Calculated properties

- FrIF$_{6}$ (R$\bar{3}$): r2SCAN shifted to the HSE06 gap ordinary refractive index at 589 nm 1.68, real part of the refractive index for E ∥ c at 589 nm 1.69
- PbHSe (P2$_{1}$/c): r2SCAN shifted to the HSE06 gap + spin-orbit coupling n (E ∥ a, λ = 589 nm) 2.68, real part of the refractive index for E ∥ c at 589 nm 4.68, n$_{b}$(589 nm) 5.12
- K$_{3}$NbS$_{4}$ (Pnma): r2SCAN+rVV10 shifted to the HSE06 gap n (E ∥ a, λ = 589 nm) 2.21, n$_{b}$(589 nm) 2.23, real part of the refractive index for E ∥ c at 589 nm 2.19
- CaRuF$_{6}$ (R$\bar{3}$): r2SCAN shifted to the HSE06 gap ordinary refractive index at 589 nm 1.59, real part of the refractive index for E ∥ c at 589 nm 1.61